DFT results

compound; space group; system; functional; remark; formation energy [eV per atom]
In₄GeBi₂S; I-42m; -; r2SCAN+D3(BJ)-ATM; -; -0.15
Y3Cu2; Cmmm; -; DFT (PBEsol); -; -0.16
BAl₃P₃Sb; Pmm2; -; LAK; doubtful: it includes the strain energy of another functional's geometry; -0.23
TiBi₂; Fddd; -; DFT (r2SCAN); -; -0.16
SiGeC4N8; P-43m; -; TPSS; -; 0.01
Ca₂Ir₃In₉; Cmcm; -; DFT (r2SCAN); -; -0.43
Ag₃AuO₂; R-3m; -; DFT-LDA; doubtful: it includes the strain energy of another functional's geometry; -0.06
Zn₂SnSiP₄; I-4; -; r2SCAN+rVV10; -; -0.32
Os3IrB4; P-6m2; no spin; DFT (r2SCAN); -; -0.23
NaV2O5; P21/m; -; DFT (PBEsol); -; -2.38
Pb2CdO2I2; C2/m; -; DFT-LDA; -; -1.22
Bi₂Sb₂S₃; R-3m; -; r2SCAN+D4; -; -0.29
Ca₃Sm₂UP₆; C2/m; -; DFT (r2SCAN); -; -1.48
Ti5Ge2.25Ga0.75; P63/mcm; random alloy; DFT (r2SCAN); -; -0.69
Ir4Bi4TeS3; R3; -; DFT (r2SCAN); -; -0.29
ZnTlAsSe; R3m; -; DFT (r2SCAN); -; -0.32